Within PBE+U, KMnMo₂O₈ (#12) is found to have a unit cell volume of 421.7 Å³ and a number of formula units Z of 2.
Al₂O₆SrZr (#123) was studied in DFT (PBEsol), where its cell volume equals 99.29 Å³ and its number of formula units Z equals 1.
Within SCAN, Cu₃Nb (#225) is found to have a unit cell volume of 208.4 Å³ and a number of formula units Z of 4.
Within HSE06 hybrid DFT, ZnGa2Se2 (R-3m) (remark: doubtful: it relaxed to a cell whose proportions differ from the given one's by over 8%) is found to have a unit cell volume (hexagonal axes) of 427.8 Å³, a number of atoms in the cell of 15 and a volume per atom of 28.52 Å³.